## Li2YSc6ZrV2N11 (space group Pm)
r2SCAN meta-GGA results
total spin moment: 1.47 μB per formula unit

## spinel CoFe2O4 (space group #227)
HSE06 hybrid DFT results
total magnetic moment per formula unit: 7.0 μB

## V3Si4O10F2 (space group #12)
r2SCAN+rVV10 results
net moment per formula unit: 0.00 μB

## cubic LaCoO3 (space group #221)
r2SCAN meta-GGA results
remark: doubtful; other calculations of this phase find no net moment
net moment m per formula unit: 1.45 Bohr magnetons

## Na2SrBi3ReO13 (space group #147)
vdW-DF-cx results
net moment per formula unit: 0.00 μB

## Co7CuAg2 (space group #38)
DFT (PBEsol) results
remark: another spin order may be lower
net moment: 11.23 μB/formula unit

## TaMo4C (space group #198)
r2SCAN meta-GGA results
net moment: 0.00 μB/formula unit

## HfFeCoSi (space group #93)
r2SCAN meta-GGA results
remark: another spin order may be lower
total magnetic moment: 1.11 μB/formula unit

## La2MnFeSi2 (space group #115)
DFT (PBEsol) results
total magnetic moment: 1.89 μB per formula unit

## CaSb2F8 (space group #5)
r2SCAN+rVV10 results
total spin moment per formula unit: 0.00 μB

## MnCo3PtNi3 (space group #115)
DFT (PBEsol) results
remark: another spin order may be lower
total spin moment: 9.18 μB per formula unit

## Ca4ThGe3 (space group P-31m)
r2SCAN meta-GGA results
net magnetic moment: 0.00 μB per formula unit